[DFT-PBEsol] Ta-Co-Al compound TaCo5Al4 [P4/mmm, tetragonal]: unit-cell volume = 117.2 Å³, number of formula units Z = 1
[revPBE] chalcopyrite cadmium tin arsenide: unit cell volume (16 atoms) = 490.6 Å³, volume per atom = 30.66 Å³
[DFT-r2SCAN] samarium tantalum carbide SmTa26C27 [P-3m1, trigonal]: unit cell volume (Z = 1) = 609.1 Å³
[SevenNet-0 (machine-learned potential)] FeCo5Ga4 [P4/mmm]: unit cell volume = 119.1 Å³, number of atoms in the cell = 10, volume per atom = 11.91 Å³
[PBE+D3(BJ)] stishovite (silica): volume of the conventional unit cell = 47.40 Å³, number of atoms in the cell = 6
[DFT-r2SCAN] Fe-Co compound Fe3Co2 [R-3m, rhombohedral]: volume of the conventional unit cell (hexagonal axes) = 171.9 Å³, number of atoms in the cell = 15
[DFT-HSE06] lanthanum indium telluride LaInTe2 [R-3m, rhombohedral]: unit cell volume (hexagonal axes, Z = 3) = 450.1 Å³
[DFT-PBEsol] zirconium hafnium palladium silicide Zr2HfPdSi4 [Pm, monoclinic]: unit-cell volume (8 atoms) = 132.5 Å³
[DFT-r2SCAN] gallium aluminum boride Ga2AlB3 [P-3, trigonal]: volume of the conventional unit cell (72 atoms) = 926.6 Å³, volume per atom = 12.87 Å³
[DFT-r2SCAN] defect chalcopyrite ZnGa2S4 [I-4]: conventional cell volume = 293.4 Å³, number of atoms in the cell = 14
[PET-OMat-S (machine-learned potential)] iron indium antimonide Fe6InSb [P4/mmm, tetragonal]: unit cell volume (8 atoms) = 109.9 Å³
[r2SCAN+rVV10] CdAg4Ge2S7 [Cc, monoclinic]: volume of the conventional unit cell = 1244 Å³, number of atoms in the cell = 56, volume per atom = 22.22 Å³
[DFT-r2SCAN] calcium titanium oxide Ca2Ti3O8 [C2/m, monoclinic]: cell volume = 319.3 Å³, number of atoms in the cell = 26
[DFT-PBE] SnSiO4 [F-43m, cubic]: unit cell volume = 547.1 Å³, number of formula units Z = 4
[DFT-r2SCAN] thallium uranium oxide Tl6UO12 [R-3, rhombohedral]: unit cell volume (hexagonal axes, 57 atoms) = 810.5 Å³
[BEEF-vdW] Pb4C3Ge [I-42m, tetragonal]: unit-cell volume = 366.9 Å³, number of formula units Z = 2, volume per atom = 22.93 Å³